Calculated properties

Ca3N2 (calcium nitride) (P-3m1), (11-20) surface, thickness t = 5.8 Å by r2SCAN+rVV10 → surface energy per unit area 1.40 J m⁻²
Sc3RhGaAl2Sn2 (Amm2) by r²SCAN (remark: metallic, and in good metals electrons carry most of the heat) → Pugh ratio (K/G) 1.54, longitudinal sound velocity v_L 5.52 km s⁻¹, shear wave velocity 3.26 km s⁻¹, Debye velocity 3.61 km s⁻¹, T_D 400 K, κ_min 0.93 W m-1 K-1
Fe2SnSb2 (C2/c) by r²SCAN → product of resistivity and electron mean free path along the least favourable axis 35.0 ×10⁻¹⁶ Ω m²
ZrSnO4 (I-4m2), electrons by HSE06+SOC → peak relaxation-time-normalized power factor at 300 K 2.9 ×10¹⁰ W/(m K² s), peak relaxation-time-normalized power factor at 600 K 7.9 ×10¹⁰ W/(m K² s), peak relaxation-time-normalized power factor at 900 K 14 ×10¹⁰ W/(m K² s)
LaCeS2F2 (P4mm) by r²SCAN → theoretical VBM–CBM gap 0.33 eV
HfPdMn (I4mm) by PBEsol (remark: not the ground state) → bulk elastic modulus 146 GPa
Ag2In2TeS3 (C2) by r2SCAN+SOC (remark: The undoped crystal's own electrons and holes change the coefficient by 10 μV/K or more up to 10¹⁹ per cm³ at 900 K, and the second set's often at heavier doping and lower temperature too. Those values hang on the gap, and on giving electrons and holes the same relaxation time. r2SCAN usually makes a gap too narrow. HSE06 gives these bands a gap of 1.29 eV) → Seebeck coefficient at zero doping and T = 600 K -501 uV/K, Seebeck coefficient at zero doping and T = 900 K -354 uV/K
Zn4TeSe2S (I-42m), for T = 600 K by r²SCAN → ω at 50% κ_ph accumulation (100 nm grains) 50 cm⁻¹, ω at 90% κ_ph accumulation (100 nm grains) 113 cm⁻¹
SnTaGe2 (Pmc21) by HSE06 (remark: without LO-TO splitting) → highest optical phonon frequency at Γ 253 cm⁻¹
SiP2 (silicon diphosphide) (Pnma) by r2SCAN+rVV10 → layer-to-layer distance in the crystal 7.07 Å, shortest interlayer contact 3.70 Å
Sc2Hf2N3 (C2/m) by r2SCAN, quasi-harmonic to first order → mean linear thermal expansion coefficient at 300 K from r2SCAN 6.3 ppm/°C, mean α_L (r²SCAN, 300–1000 K) 7.52 ppm/°C, thermodynamic Gruneisen parameter γ_th at T = 300 K from the r2SCAN meta-GGA 1.40, r2SCAN thermal pressure coefficient at 300 K 3.52 MPa/K
Sc2HfIr3Ge3 (Amm2) by r²SCAN → shortest Ir–Ge bond length 2.53 Å, shortest Sc–Ge bond length 2.77 Å, shortest Hf–Ge bond length 2.79 Å